DFT results

- In4GeP2S (I-42m): HSE06 cell volume V 427.9 Å³, number of formula units Z 2
- Ta4Nb3C7 (R-3m): PET-MAD-S 1.6 (machine-learned potential) cell volume V (hexagonal axes) 470.5 Å³, number of atoms in the cell 42
- half-Heusler VFeSb: PBE cell volume V (Z = 4) 194.3 Å³, volume per atom 16.19 Å³
- BaGd2PbO5 (P4/mbm): PBE+U cell volume V 302.9 Å³, number of atoms in the cell 18
- Ba3Ce2O5F2 (I4/mmm): r2SCAN+U cell volume V (24 atoms) 482.9 Å³
- YInAlGaO6 (R3): r²SCAN cell volume V (hexagonal axes) 319.8 Å³, number of atoms in the cell 30
- PbLaBiZrO6 (R3): r²SCAN cell volume V (hexagonal axes) 477.6 Å³, number of formula units Z 3
- NbVB2 (Pm): PET-MAD-S 1.6 (machine-learned potential) cell volume V 41.23 Å³, number of formula units Z 1
- ZrCu2Zn (Fm-3m): PET-MAD-S 1.6 (machine-learned potential) cell volume V 233.6 Å³, number of atoms in the cell 16
- HfPt2S2Se4 (C2/m): LDA cell volume V 363.0 Å³, number of atoms in the cell 18
- SrSbS4 (P-1): WC cell volume V (12 atoms) 298.9 Å³
- Ga5P3Se3 (Pmm2): r²SCAN cell volume V 246.2 Å³, number of formula units Z 1
- K2NaLaF6 (P4/mbm): MS1 cell volume V (Z = 2) 371.9 Å³
- YCo12B6 (R-3m): PBE cell volume V (hexagonal axes) 563.7 Å³, number of atoms in the cell 57
- VNiSi (P6_3/mmc): PET-OMat-S (machine-learned potential) cell volume V 72.27 Å³, number of formula units Z 2
- NaSi2P3 (C2): r²SCAN cell volume V 1997 Å³, number of formula units Z 16
- ScGa2Al3N6 (P3m1): r²SCAN cell volume V (Z = 1) 136.5 Å³
- FrFeF6 (R-3): HSE06 cell volume V (hexagonal axes) 461.4 Å³, number of atoms in the cell 24, volume per atom 19.22 Å³
- MgLa2Ag (Fm-3m): AM05 cell volume V (16 atoms) 453.1 Å³, volume per atom 28.32 Å³
- SrCuScS3 (Cmcm): r²SCAN cell volume V (24 atoms) 481.2 Å³
- TaWSe4 (Cmmm): MACE-MPA-0 (machine-learned potential) cell volume V 271.1 Å³, number of atoms in the cell 12
- HfWS2Se2 (P-3m1): r2SCAN+rVV10 cell volume V (6 atoms) 128.2 Å³
- CaNiH3 (Pm-3m): r²SCAN cell volume V (Z = 1) 42.85 Å³, volume per atom 8.570 Å³
- Eu2SeTe (P4/mmm): PET-OMat-S (machine-learned potential) cell volume V (4 atoms) 128.6 Å³